r2SCAN+rVV10 run on (110) Li₂CdGe surface [Fm3̄m], 6.7 Å film finished: electronic density of states near the Fermi level (within about 0.2 eV) = 0.395 states/eV per atom
DFT-PBEsol run on KInI₃ [R3] finished: K_0 = 14 GPa
DFT-HSE06 run on Nd3CoAlS7 [P63] (remark: 4f levels left out) finished: calculated lowest direct bandgap = 2.03 eV
DFT-r2SCAN run on BaGa2B2O7 [Cmcm] finished: band center of the strongest IR absorption = 1332 cm-1, integrated intensity of the strongest infrared absorption band = 2589 km/mol, total intensity of the IR-active modes = 8837 km/mol, highest polar LO phonon frequency = 1442 cm-1
r2SCAN+U run on Cs₃Ag₂PuBr₉ [P3̄m1] finished: average Bader volume of Cs = 41.0 Å3, average Bader volume of Ag = 19.0 Å3, average Bader volume of Pu = 20.3 Å3, average Bader volume of Br = 38.8 Å3
DFT-r2SCAN run on LiSmO₂ [P2₁/c], at 300 K finished: lattice thermal conductivity = 2.6 W/(m K), isotopically pure κ_ph = 2.6 W/(m K), κ_lat (grain size 100 nm) = 2.1 W/(m K), thermal diffusivity due to phonons = 0.94 mm²/s, constant-volume volumetric heat capacity ρc_v = 2.78 MJ/(m³ K), heat-capacity-weighted mean anharmonic linewidth relative to frequency (%) = 7.7
HISS run on Ga₂Al₂N₃P [P3m1], +2.4% uniaxial strain along [1-100] finished: calculated band gap = 0.0 eV
rev-vdW-DF2 run on RuPt₂Zn [I4̄m2] finished: E_form = -0.1 eV atom⁻¹
r2SCAN+rVV10 run on Cs3Li2ScBr8 [P-3m1] finished: E_above_hull = 75 meV/atom, crystal binding energy relative to isolated atoms = 3.46 eV atom⁻¹, theoretical density = 3.74 g/cm^3
DFT-HSE06 run on Cd₂SbI [I4̄2d] finished: calculated lowest direct bandgap = 1.51 eV, calculated band gap with SOC = 1.27 eV
DD-RSH-CAM run on inverse spinel MgGa₂O₄ [Imma], interstitial H (Hᵢ) finished: trap level E_t − E_v (1-/1+) = 5.42 eV, trap depth E_c − E_t (1-/1+) = 0.72 eV
DFT-r2SCAN run on In₃Ga₄Sn₂ [P1̄] finished: K_0 = 46 GPa
SevenNet-0+D3(BJ) (machine-learned potential) run on GaInSeS [P3m1] finished: mean atomic volume = 25 Å3/atom
r2SCAN+rVV10 run on NaLiPo [P4/nmm] finished: shear modulus μ = 14.0 GPa, Young's modulus of elasticity = 34.8 GPa, negative ratio of transverse to axial strain = 0.25, theoretical density = 4.97 g/cm^3, bulk modulus of elasticity = 22.8 GPa, universal anisotropy factor A_U = 0.26
r2SCAN+rVV10 run on OsO₂F₃ [Pc] finished: average Bader volume of Os = 9.8 Å3, average Bader volume of O = 14.1 Å3, average Bader volume of F = 13.0 Å3
r2SCAN+D3(BJ) run on MgSnZn₂O₄ [Pmm2], neutral O vacancy (V_O) (next to 1 Mg, 1 Sn and 2 Zn), 32-atom cell finished: calculated largest energy gap near the Fermi level = 1.403 eV, calculated HOMO-LUMO gap = 1.403 eV